Task: estimate the r2SCAN result for dicalcium silicate (P21/c).
Answer: Ca root mean square displacement (1D RMSD) at 298 K 0.081 angstrom, Si root mean square displacement (1D RMSD) at 298 K 0.070 angstrom and O root mean square displacement (1D RMSD) at 298 K 0.090 angstrom

Q: What does r2SCAN+rVV10 give for CsCl-type potassium bromide?
A: The K root mean square displacement (1D RMSD) at 298 K is 0.158 angstrom and the Br root mean square displacement (1D RMSD) at 298 K is 0.146 angstrom.

Q: What does r2SCAN+U give for MnFe2F6 (P42/mnm)?
A: The Mn root mean square displacement (1D RMSD) at 298 K is 0.091 angstrom, the Fe root mean square displacement (1D RMSD) at 298 K is 0.086 angstrom and the F root mean square displacement (1D RMSD) at 298 K is 0.116 angstrom.

Task: estimate the r2SCAN result for NbCrSi (P-62m).
Answer: Nb root mean square displacement (1D RMSD) at 298 K 0.058 angstrom, Cr root mean square displacement (1D RMSD) at 298 K 0.065 angstrom and Si root mean square displacement (1D RMSD) at 298 K 0.065 angstrom

Task: estimate the r2SCAN+rVV10 result for ZnMnCr4Te8 (F-43m).
Answer: Zn root mean square displacement (1D RMSD) at 298 K 0.108 angstrom, Mn root mean square displacement (1D RMSD) at 298 K 0.103 angstrom, Cr root mean square displacement (1D RMSD) at 298 K 0.091 angstrom and Te root mean square displacement (1D RMSD) at 298 K 0.094 angstrom

Q: What does r2SCAN give for magnesium selenite (Pnma)?
A: The Mg root mean square displacement (1D RMSD) at 298 K is 0.080 angstrom, the Se root mean square displacement (1D RMSD) at 298 K is 0.067 angstrom and the O root mean square displacement (1D RMSD) at 298 K is 0.081 angstrom.

Task: estimate the r2SCAN+U result for BaFe2(P2O7)F2 (Pmmn).
Answer: Ba root mean square displacement (1D RMSD) at 298 K 0.096 angstrom, Fe root mean square displacement (1D RMSD) at 298 K 0.087 angstrom, P root mean square displacement (1D RMSD) at 298 K 0.073 angstrom, O root mean square displacement (1D RMSD) at 298 K 0.096 angstrom and F root mean square displacement (1D RMSD) at 298 K 0.115 angstrom

Task: estimate the r2SCAN result for Li4TaNb3O12 (R3).
Answer: Li root mean square displacement (1D RMSD) at 298 K 0.120 angstrom, Ta root mean square displacement (1D RMSD) at 298 K 0.058 angstrom, Nb root mean square displacement (1D RMSD) at 298 K 0.060 angstrom and O root mean square displacement (1D RMSD) at 298 K 0.079 angstrom

Task: estimate the r2SCAN+rVV10 result for BiSb3Te6 (R3m).
Answer: Bi root mean square displacement (1D RMSD) at 298 K 0.120 angstrom, Sb root mean square displacement (1D RMSD) at 298 K 0.124 angstrom and Te root mean square displacement (1D RMSD) at 298 K 0.108 angstrom

Q: What does r2SCAN+rVV10 give for TlBi2Cl7 (P-1)?
A: The Tl root mean square displacement (1D RMSD) at 298 K is 0.224 angstrom, the Bi root mean square displacement (1D RMSD) at 298 K is 0.144 angstrom and the Cl root mean square displacement (1D RMSD) at 298 K is 0.182 angstrom.

Task: estimate the r2SCAN result for C49 zirconium disilicide.
Answer: Zr root mean square displacement (1D RMSD) at 298 K 0.056 angstrom and Si root mean square displacement (1D RMSD) at 298 K 0.070 angstrom

Task: estimate the r2SCAN+U result for nickel trifluoride (R-3).
Answer: Ni root mean square displacement (1D RMSD) at 298 K 0.072 angstrom and F root mean square displacement (1D RMSD) at 298 K 0.096 angstrom

Task: estimate the r2SCAN result for hexagonal perovskite Ba3MgRu2O9.
Answer: Ba root mean square displacement (1D RMSD) at 298 K 0.082 angstrom, Mg root mean square displacement (1D RMSD) at 298 K 0.072 angstrom, Ru root mean square displacement (1D RMSD) at 298 K 0.058 angstrom and O root mean square displacement (1D RMSD) at 298 K 0.086 angstrom

Task: estimate the r2SCAN result for Y3ScO6 (R-3).
Answer: Y root mean square displacement (1D RMSD) at 298 K 0.063 angstrom, Sc root mean square displacement (1D RMSD) at 298 K 0.065 angstrom and O root mean square displacement (1D RMSD) at 298 K 0.075 angstrom

Q: What does r2SCAN+rVV10 give for Sr3P2S8 (R-3c)?
A: The Sr root mean square displacement (1D RMSD) at 298 K is 0.133 angstrom, the P root mean square displacement (1D RMSD) at 298 K is 0.123 angstrom and the S root mean square displacement (1D RMSD) at 298 K is 0.136 angstrom.

Q: What does r2SCAN+U give for Ca3Mg2Fe(CO3)6 (P-1)?
A: The Ca root mean square displacement (1D RMSD) at 298 K is 0.091 angstrom, the Mg root mean square displacement (1D RMSD) at 298 K is 0.083 angstrom, the Fe root mean square displacement (1D RMSD) at 298 K is 0.082 angstrom, the C root mean square displacement (1D RMSD) at 298 K is 0.082 angstrom and the O root mean square displacement (1D RMSD) at 298 K is 0.101 angstrom.

Q: What does r2SCAN+U give for 2H delafossite cuprous chromite?
A: The Cu root mean square displacement (1D RMSD) at 298 K is 0.100 angstrom, the Cr root mean square displacement (1D RMSD) at 298 K is 0.059 angstrom and the O root mean square displacement (1D RMSD) at 298 K is 0.068 angstrom.

Q: What does r2SCAN give for BaRu2O6 (P-31m)?
A: The Ba root mean square displacement (1D RMSD) at 298 K is 0.100 angstrom, the Ru root mean square displacement (1D RMSD) at 298 K is 0.075 angstrom and the O root mean square displacement (1D RMSD) at 298 K is 0.099 angstrom.

Task: estimate the r2SCAN result for Zn3SeS2 (Cc).
Answer: Zn root mean square displacement (1D RMSD) at 298 K 0.106 angstrom, Se root mean square displacement (1D RMSD) at 298 K 0.092 angstrom and S root mean square displacement (1D RMSD) at 298 K 0.092 angstrom

Q: What does r2SCAN give for CdPdF6 (R-3)?
A: The Cd root mean square displacement (1D RMSD) at 298 K is 0.124 angstrom, the Pd root mean square displacement (1D RMSD) at 298 K is 0.106 angstrom and the F root mean square displacement (1D RMSD) at 298 K is 0.147 angstrom.

Q: What does r2SCAN give for WFeSi (F-43m)?
A: The W root mean square displacement (1D RMSD) at 298 K is 0.047 angstrom, the Fe root mean square displacement (1D RMSD) at 298 K is 0.048 angstrom and the Si root mean square displacement (1D RMSD) at 298 K is 0.058 angstrom.

Q: What does r2SCAN give for sodium pentasulfide (Pnma)?
A: The Na root mean square displacement (1D RMSD) at 298 K is 0.166 angstrom and the S root mean square displacement (1D RMSD) at 298 K is 0.150 angstrom.

Q: What does r2SCAN give for AgPt2Se3 (P-3m1)?
A: The Ag root mean square displacement (1D RMSD) at 298 K is 0.129 angstrom, the Pt root mean square displacement (1D RMSD) at 298 K is 0.097 angstrom and the Se root mean square displacement (1D RMSD) at 298 K is 0.106 angstrom.

Task: estimate the r2SCAN+rVV10 result for Pd3P2Se6S2 (P-3m1).
Answer: Pd root mean square displacement (1D RMSD) at 298 K 0.121 angstrom, P root mean square displacement (1D RMSD) at 298 K 0.124 angstrom, Se root mean square displacement (1D RMSD) at 298 K 0.128 angstrom and S root mean square displacement (1D RMSD) at 298 K 0.170 angstrom

Q: What does r2SCAN give for strontium magnesium pyrophosphate (P21/c)?
A: The Sr root mean square displacement (1D RMSD) at 298 K is 0.089 angstrom, the Mg root mean square displacement (1D RMSD) at 298 K is 0.083 angstrom, the P root mean square displacement (1D RMSD) at 298 K is 0.072 angstrom and the O root mean square displacement (1D RMSD) at 298 K is 0.097 angstrom.

Task: estimate the r2SCAN+rVV10 result for Y2MgSe4 (Fd-3m).
Answer: Y root mean square displacement (1D RMSD) at 298 K 0.104 angstrom, Mg root mean square displacement (1D RMSD) at 298 K 0.111 angstrom and Se root mean square displacement (1D RMSD) at 298 K 0.104 angstrom

Task: estimate the r2SCAN result for quicklime (P63/mmc).
Answer: Ca root mean square displacement (1D RMSD) at 298 K 0.080 angstrom and O root mean square displacement (1D RMSD) at 298 K 0.087 angstrom

Task: estimate the r2SCAN result for SrAc2H4S2 (I4/mmm).
Answer: Sr root mean square displacement (1D RMSD) at 298 K 0.096 angstrom, Ac root mean square displacement (1D RMSD) at 298 K 0.077 angstrom, H root mean square displacement (1D RMSD) at 298 K 0.161 angstrom and S root mean square displacement (1D RMSD) at 298 K 0.088 angstrom

Q: What does r2SCAN give for Mg5CdO6 (C2/m)?
A: The Mg root mean square displacement (1D RMSD) at 298 K is 0.068 angstrom, the Cd root mean square displacement (1D RMSD) at 298 K is 0.062 angstrom and the O root mean square displacement (1D RMSD) at 298 K is 0.068 angstrom.

Q: What does r2SCAN+rVV10 give for CuIn4AlSe8 (P-42m)?
A: The Cu root mean square displacement (1D RMSD) at 298 K is 0.159 angstrom, the In root mean square displacement (1D RMSD) at 298 K is 0.116 angstrom, the Al root mean square displacement (1D RMSD) at 298 K is 0.111 angstrom and the Se root mean square displacement (1D RMSD) at 298 K is 0.117 angstrom.

Q: What does r2SCAN give for calcium peroxide (C2/c)?
A: The Ca root mean square displacement (1D RMSD) at 298 K is 0.078 angstrom and the O root mean square displacement (1D RMSD) at 298 K is 0.089 angstrom.

Q: What does r2SCAN give for HoCuS2 (Pnma)?
A: The Ho root mean square displacement (1D RMSD) at 298 K is 0.089 angstrom, the Cu root mean square displacement (1D RMSD) at 298 K is 0.130 angstrom and the S root mean square displacement (1D RMSD) at 298 K is 0.091 angstrom.